DFT results

Compound; Symmetry; Case; Functional; Remark; Result
platinum digermanide; Fm-3m; (311)-oriented surface, 9.0 Å thick layer; HSE06; -; density of states within about 0.2 eV of the Fermi energy 0.323 states/eV per atom
intermetallic PdCu3; P63/mmc; -; r2SCAN; -; density of states within about 0.2 eV of the Fermi energy 0.323 states/eV per atom
lead zinc tin sulfide (PbZn2SnS4); Pmmm; at the lattice parameters of PbCd2SnS4; PBEsol; -; density of states within about 0.2 eV of the Fermi energy 0.211 states/eV per atom
intermetallic CaPdZn6; P4/mmm; -; r2SCAN+rVV10+SOC; -; density of states within about 0.2 eV of the Fermi energy 0.429 states/eV per atom
zirconium tantalum carbide (ZrTa2C); P63/mmc; -; r2SCAN+SOC; -; density of states within about 0.2 eV of the Fermi energy 0.899 states/eV per atom
intermetallic ScHf3Zr2; P-62m; -; MS2; -; density of states within about 0.2 eV of the Fermi energy 0.647 states/eV per atom
lanthanum iridium antimonide (LaIrSb); P-62m; -; optB88-vdW; -; density of states within about 0.2 eV of the Fermi energy 0.605 states/eV per atom
titanium nitride (Ti4N3); I4/mmm; (100)-oriented surface, 10.4 Å thick layer; N12; -; density of states within about 0.2 eV of the Fermi energy 0.626 states/eV per atom
Ti3Al4; I4/mmm; -; PBEsol; -; density of states within about 0.2 eV of the Fermi energy 0.789 states/eV per atom
intermetallic LaYPt2; Amm2; -; BEEF-vdW; -; "density of states within about 0.2 eV of the Fermi energy 0.694 states/eV per atom; mean Fermi velocity ⟨vF⟩ 4.679 10⁵ m/s"
cadmium indium nitride (CdInN); P4/nmm; -; revTPSS; -; density of states within about 0.2 eV of the Fermi energy 0.152 states/eV per atom
intermetallic TiAgCo4; F-43m; -; r2SCAN; doubtful; "density of states within about 0.2 eV of the Fermi energy 0.979 states/eV per atom; spin polarisation of the electronic states near the Fermi level -51.02 %; largest local spin magnetic moment μ_spin 1.830 Bohr magnetons"